Computed values

| Formula | Symmetry | Theory | Result |
|---|---|---|---|
| Sr3Cu2O7 | I4/mmm | r2SCAN | bare intraband plasma frequency ħω_p 3.54 eV; minimum unscreened plasma energy over polarizations 0.93 eV; lowest plasmon excitation energy 3.78 eV; width of the transparency window above the plasmon 3.12 eV; plasmonic quality factor −ε1/ε2 at 633 nm 0.49; percentage of solar radiation absorbed by an opaque slab 46 % |
| ThZrO₄ | P2/c, monoclinic | r2SCAN | cell volume per atom 14 Å³ per atom |
| BaGaAl | C2, monoclinic | r2SCAN | Ba 5p electron count per atom (filled states) 5.9; centroid of the occupied Ba 5p PDOS (EF = 0) -14.09 eV; Ga 4s electron count per atom (filled states) 1.2; centroid of the occupied Ga 4s PDOS (EF = 0) -6.15 eV; Ga 4p electron count per atom (filled states) 2.6; centroid of the occupied Ga 4p PDOS (EF = 0) -2.40 eV |
| Ti₆C₂O₃N | C2/m, monoclinic | r2SCAN | Ti 3d electron count per atom (filled states) 2.6; centroid of the occupied Ti 3d PDOS (EF = 0) -3.62 eV; C 2p electron count per atom (filled states) 3.4; centroid of the occupied C 2p PDOS (EF = 0) -4.30 eV; O 2p electron count per atom (filled states) 5.0; centroid of the occupied O 2p PDOS (EF = 0) -6.85 eV |